First-principles data

We ran r²SCAN on Ge2 La3 Sn3 in Cmcm and found that its magnetic moment is 0.00 μB per formula unit.
When Cu5 Ni2 Zr2 in C2/m is calculated with r²SCAN, the magnetic moment is 0.00 μB per formula unit.
When Mg2NbCo5B2 in P4/mbm is calculated with r²SCAN, the magnetic moment is 0.00 μB per formula unit.
When Ga5 Ta2 Zn1 in P-4m2 is calculated with r²SCAN, the magnetic moment is 0.00 μB per formula unit.
We ran PBE+U on Mn2 O4 Sc1 in Imma and found that its magnetic moment is 0.00 μB per formula unit.
When Br3 K2 Rb1 in I4/m is calculated with r²SCAN+rVV10, the magnetic moment is 0.00 μB per formula unit.
We ran r²SCAN+rVV10 on S4 Te2 Zr3 in P3m1 and found that its magnetic moment is 0.00 μB per formula unit.
When N5 Ti4 in C2/m is calculated with r²SCAN, the magnetic moment is 0.00 μB per formula unit.
We ran r²SCAN+rVV10 on Ba3 Na4 O24 Sr1 Ta4 Ti4 in R3m and found that its magnetic moment is 0.00 μB per formula unit.
When Mo2 N2 Ti1 in R-3m is calculated with r²SCAN, the magnetic moment is 0.00 μB per formula unit.
We ran r²SCAN+U on Bi1 Cr1 O6 Sr2 in C2/m and found that its magnetic moment is 3.0 μB per formula unit.
When Er1 Fe17 Nd1 in R3m is calculated with r²SCAN (remark: 4f moments left out), the magnetic moment is 43.15 μB per formula unit.
We ran PBEsol+SOC on PuF3 in P63/m (remark: another spin order may be lower) and found that its magnetic moment is 4.67 μB per formula unit.
When Bi1 Mo2 O8 Tl1 in I222 is calculated with r²SCAN, the magnetic moment is 0.00 μB per formula unit.
When Ni2 S6 Zr3 in R3c is calculated with r²SCAN+rVV10, the magnetic moment is 0.00 μB per formula unit.
When Lu5Ni19B6 in P6/mmm is calculated with PBE, the magnetic moment is 0.00 μB per formula unit.